Q: What does r²SCAN give for A15 Ti3Pd?
A: The lowest optical phonon at the zone centre (negative if imaginary) is 135.7 cm⁻¹.

Q: What does HSE06 give for VW [Fd-3m] (+1.5% biaxial strain in the (111) plane)?
A: The lowest optical phonon at the zone centre (negative if imaginary) is 192.0 cm⁻¹.

Task: estimate the r²SCAN result for Sn4Se2STe [Cmmm].
Answer: lowest optical phonon at the zone centre (negative if imaginary) -60.34 cm⁻¹

Task: estimate the PET-OMat-S (machine-learned potential) result for MgHg4SeTe4 [Imm2, #44].
Answer: lowest optical phonon at the zone centre (negative if imaginary) 22.06 cm⁻¹

Task: estimate the rev-vdW-DF2 result for ZrWS2Te2 [P3m1, #156].
Answer: lowest optical phonon at the zone centre (negative if imaginary) 18.38 cm⁻¹

Q: What does PBEsol give for BeZn3S4 [I-42m, #121]?
A: The lowest optical phonon at the zone centre (negative if imaginary) is 97.97 cm⁻¹, the mean lattice thermal conductivity at 300 K is 18.82 W/(m K), the lattice thermal conductivity across the c axis at 300 K is 19.01 W/(m K), the lattice thermal conductivity along the c axis at 300 K is 18.44 W/(m K), the mean lattice thermal conductivity at 300 K with a single isotope of each element is 20.06 W/(m K) and the mean electronic relative permittivity is 5.928.

Task: estimate the HSE06 result for LaAgOSe [P4/nmm, #129] (uniaxial strain ∥ [001]: +2%).
Answer: lowest optical phonon at the zone centre (negative if imaginary) 40.49 cm⁻¹

Task: estimate the PBEsol result for Ta2Si [I4/mcm] (+1.5% biaxial strain in the (001) plane).
Answer: lowest optical phonon at the zone centre (negative if imaginary) 109.4 cm⁻¹

Task: estimate the r²SCAN result for Na4Be4AsP3 [Imm2, #44].
Answer: lowest optical phonon at the zone centre (negative if imaginary) 91.15 cm⁻¹

Q: What does PBEsol give for Cr6O [P-31m, #162]?
A: The lowest optical phonon at the zone centre (negative if imaginary) is 113.3 cm⁻¹.

Task: estimate the HSEsol result for LuAl2N3 [Imm2, #44].
Answer: lowest optical phonon at the zone centre (negative if imaginary) 161.9 cm⁻¹

Q: What does PBEsol give for AgLa2Zn3Al4 [P-4m2, #115]?
A: The lowest optical phonon at the zone centre (negative if imaginary) is 67.33 cm⁻¹, the resistivity from phonons at 300 K (in the basal plane) is 17.18 μΩ cm, the resistivity from phonons at 300 K (along c) is 24.39 μΩ cm, the electron-phonon coupling constant λ is 0.302 and the electrons' mean free path at 300 K is 8.931 nm.

Task: estimate the PBEsol result for IrNi3Cu4 [Cmm2, #35].
Answer: lowest optical phonon at the zone centre (negative if imaginary) 109.0 cm⁻¹

Task: estimate the rigid-ion Morse (force field) result for SrZn2O3 [Immm, #71].
Answer: lowest optical phonon at the zone centre (negative if imaginary) 99.01 cm⁻¹

Task: estimate the MACE-MPA-0 (machine-learned potential) result for Y4AgIn [P4/mmm, #123].
Answer: lowest optical phonon at the zone centre (negative if imaginary) 53.20 cm⁻¹

Q: What does Stillinger-Weber (force field) give for ordered Cd0.6Zn0.4Te [I-4m2, #119]?
A: The lowest optical phonon at the zone centre (negative if imaginary) is 37.10 cm⁻¹.

Task: estimate the HSE06+D3 result for ZrSe2Br2 [C2/m, #12] (-2.4% isotropic strain within the (001) plane).
Answer: lowest optical phonon at the zone centre (negative if imaginary) 57.22 cm⁻¹

Task: estimate the PBEsol result for OsAsSb [Pmn21, #31].
Answer: lowest optical phonon at the zone centre (negative if imaginary) 99.89 cm⁻¹

Q: What does PBEsol give for TaRuCo [P63/mmc, #194] (uniaxial strain ∥ [0001]: -1.5%)?
A: The lowest optical phonon at the zone centre (negative if imaginary) is 89.37 cm⁻¹.

Task: estimate the SevenNet-l3i5+D3(BJ) (machine-learned potential) result for NaGeAs [R3m, #160].
Answer: lowest optical phonon at the zone centre (negative if imaginary) 97.95 cm⁻¹

Task: estimate the PBEsol result for PbCO2Cl [C2/m] (+2% biaxial strain in the (010) plane).
Answer: lowest optical phonon at the zone centre (negative if imaginary) 34.48 cm⁻¹, mean electronic relative permittivity 4.580 and long-wavelength refractive index (mean over directions) 2.140

Task: estimate the PET-OMat-S (machine-learned potential) result for AuSn2 [Pnnm, #58] (+4.5% isotropic strain within the (010) plane) (remark: doubtful: it relaxed to a cell whose proportions differ from the given one's by over 8%).
Answer: lowest optical phonon at the zone centre (negative if imaginary) 15.82 cm⁻¹

Q: What does r²SCAN give for BaTiMnBi2O [Pmmm, #47] (remark: doubtful)?
A: The lowest optical phonon at the zone centre (negative if imaginary) is 68.41 cm⁻¹.

Task: estimate the PBEsol result for MgZn4Se2Te3 [R3m, #160].
Answer: lowest optical phonon at the zone centre (negative if imaginary) 26.11 cm⁻¹